First-principles data

crystal & symmetry & functional & cell volume [Å³] & number of atoms in the cell & volume per atom [Å³] \\
\hline
tetragonal TaW$_{2}$Mo$_{2}$ & #139 & DFT-PBE & 163.4 & 10 & 16.34 \\